First-principles data

With PET-OMAD-S+D3(BJ) (machine-learned potential), we obtain for ordered SbTeSe0.5S0.5 (P-1) a volume of the conventional unit cell (12 atoms) of 310.8 Å³ and a volume per atom of 25.90 Å³.

With r²SCAN, we obtain for cesium lithium vanadium sulfide (Cs2LiVS4) (Fddd) a volume of the conventional unit cell of 2000 Å³, a number of formula units Z of 8 and a volume per atom of 31.25 Å³.

With PBEsol, we obtain for ordered GeS0.5Se0.5 (R-3m) a volume of the conventional unit cell (hexagonal axes, 12 atoms) of 242.8 Å³.

Calculations on Ga2GeO5 (P-1) with r²SCAN+U yield a volume of the conventional unit cell (Z = 4) of 337.6 Å³.

With r²SCAN, we obtain for K2Pt(NO2)4Br2 (P2_1/c) a volume of the conventional unit cell (34 atoms) of 574.9 Å³ and a volume per atom of 16.91 Å³.

With PBEsol, we obtain for SnSiGe2 (Fmm2) a volume of the conventional unit cell of 419.2 Å³ and a number of formula units Z of 4.

Calculations on MgSc3GeN5 (Pm) with r²SCAN yield a volume of the conventional unit cell (80 atoms) of 924.8 Å³.

With SevenNet-0 (machine-learned potential), we obtain for Rb2TlCO3F (P2_1/m) a volume of the conventional unit cell (Z = 2) of 324.4 Å³ and a volume per atom of 20.27 Å³.

Calculations on Pb2Hg3S4Se (Imm2) with PET-OMat-S (machine-learned potential) yield a volume of the conventional unit cell of 624.2 Å³, a number of atoms in the cell of 20 and a volume per atom of 31.21 Å³.

With MACE-MPA-0 (machine-learned potential), we obtain for cadmium zinc telluride (CdZn6Te7) (R3m) a volume of the conventional unit cell (hexagonal axes, Z = 3) of 1293 Å³.

With PBEsol, we obtain for La3P2S (P-3m1) a volume of the conventional unit cell of 156.1 Å³, a number of formula units Z of 1 and a volume per atom of 26.02 Å³.

With r²SCAN, we obtain for Sr6CdZr(BO3)6 (R-3) a volume of the conventional unit cell (hexagonal axes, 96 atoms) of 1212 Å³ and a volume per atom of 12.62 Å³.

Calculations on copper zirconium phosphide (Cu2ZrP2) (P-3m1) with LDA yield a volume of the conventional unit cell (Z = 1) of 73.66 Å³.

With r²SCAN, we obtain for Mg3NiAg2In3 (P-62m) a volume of the conventional unit cell (Z = 1) of 171.4 Å³ and a volume per atom of 19.04 Å³.

With PET-OMat-S (machine-learned potential), we obtain for B7AlN4P4 (P3m1) a volume of the conventional unit cell (Z = 1) of 151.7 Å³.

With HSE06, we obtain for intermetallic PdAgCu (P3m1) a volume of the conventional unit cell (3 atoms) of 44.87 Å³.

Calculations on cesium barium zinc selenide (Cs2BaZn2Se4) (C2/m) with r²SCAN yield a volume of the conventional unit cell (18 atoms) of 602.6 Å³.

Calculations on intermetallic Y3AgZn2 (P4/mmm) with PBEsol yield a volume of the conventional unit cell (Z = 1) of 132.7 Å³.

With LDA, we obtain for ordered In0.25Al0.75As0.5Sb0.5 (R3m) a volume of the conventional unit cell (hexagonal axes, 24 atoms) of 639.0 Å³ and a volume per atom of 26.63 Å³.

With PBEsol, we obtain for lead zinc telluride (PbZn3Te4) (P-43m) a volume of the conventional unit cell of 257.1 Å³ and a number of formula units Z of 1.

Calculations on palladium cadmium arsenide (Pd5CdAs) (P4/mmm) with rVV10 yield a volume of the conventional unit cell of 119.6 Å³ and a number of atoms in the cell of 7.

Calculations on intermetallic Cu3Sn (P6_3/mmc) with SCAN+rVV10 yield a volume of the conventional unit cell of 109.8 Å³ and a number of atoms in the cell of 8.

Calculations on intermetallic Nb3CoMo4 (P4/mmm) with r²SCAN yield a volume of the conventional unit cell of 127.6 Å³, a number of atoms in the cell of 8 and a volume per atom of 15.95 Å³.

Calculations on Hg2ZnSeTe2 (Cm) with r²SCAN+rVV10 yield a volume of the conventional unit cell (Z = 2) of 364.4 Å³.